Calculations on Ta2RuB2 in I4/mmm with DFT (r2SCAN) yield a volume of the unit cell (10 atoms) of 130.6 Å³ and a volume per atom of 13.06 Å³.
Calculations on InGaSbAs in P3m1 with DFT (LDA) yield a volume of the unit cell of 110.5 Å³ and a number of formula units Z of 1.
Calculations on Be2FrBO3F2 in No. 155 with LDA+SOC yield a volume of the unit cell (hexagonal axes, Z = 3) of 357.4 Å³.
With DFT (r2SCAN), we obtain for Sb3O3S in R-3 a volume of the unit cell (hexagonal axes, 42 atoms) of 811.4 Å³.